First-principles data

We ran r2SCAN on Ho4 Pt1 Tl1 (F-43m, cubic) and found that its cell volume V (96 atoms) is 2527 Å³ and its volume per atom is 26.32 Å³.